{"compound": "monoclinic CaN2Cl2", "space_group": "C2/m", "system": "+1.6% biaxial strain in the (001) plane", "method": "r²SCAN+D3(BJ)", "lowest Γ-point phonon frequency excluding acoustic modes (imaginary reported as negative) [cm^-1]": 37.74}
{"compound": "rhombohedral BaZrP2", "space_group": "R-3m", "method": "LDA", "lowest Γ-point phonon frequency excluding acoustic modes (imaginary reported as negative) [cm^-1]": 105.7}
{"compound": "rhombohedral PbSnSSe", "space_group": "R-3m", "system": "-3% biaxial strain in the (0001) plane, other dimensions held", "method": "r²SCAN", "lowest Γ-point phonon frequency excluding acoustic modes (imaginary reported as negative) [cm^-1]": 40.78}
{"compound": "C10H12O8", "space_group": "P-1", "system": "at 6 GPa", "method": "r²SCAN+D3(BJ)", "lowest Γ-point phonon frequency excluding acoustic modes (imaginary reported as negative) [cm^-1]": 88.76}
{"compound": "rhombohedral Ti2PtAl3", "space_group": "R-3m", "method": "HSE", "lowest Γ-point phonon frequency excluding acoustic modes (imaginary reported as negative) [cm^-1]": 86.37}
{"compound": "cubic SrCaAg2", "space_group": "Fm-3m", "method": "GGA-PBEsol", "lowest Γ-point phonon frequency excluding acoustic modes (imaginary reported as negative) [cm^-1]": 54.52, "EPC constant λ": 0.383, "electron mean free path λ (300 K) [nm]": 7.973}
{"compound": "NbPdGe", "space_group": "P63/mmc", "method": "HSE", "lowest Γ-point phonon frequency excluding acoustic modes (imaginary reported as negative) [cm^-1]": -78.35}
{"compound": "monoclinic HfZr2SnTe8", "space_group": "P2/m", "method": "rVV10", "lowest Γ-point phonon frequency excluding acoustic modes (imaginary reported as negative) [cm^-1]": 19.65}
{"compound": "LaZnSi", "space_group": "P-6m2", "method": "LDA", "lowest Γ-point phonon frequency excluding acoustic modes (imaginary reported as negative) [cm^-1]": 114.0}
{"compound": "tetragonal ZnIn2SnN4", "space_group": "I-4", "system": "+4.5% shear strain between [100] and [001]", "method": "PET-OMat-S+D3(BJ) (machine-learned potential)", "lowest Γ-point phonon frequency excluding acoustic modes (imaginary reported as negative) [cm^-1]": 121.3}
{"compound": "RbK5P2", "space_group": "P3m1", "method": "r²SCAN", "lowest Γ-point phonon frequency excluding acoustic modes (imaginary reported as negative) [cm^-1]": 51.11}
{"compound": "orthorhombic Pd6CuAu2Zn3", "space_group": "Cmmm", "system": "at 5 GPa", "method": "r²SCAN", "lowest Γ-point phonon frequency excluding acoustic modes (imaginary reported as negative) [cm^-1]": 76.15}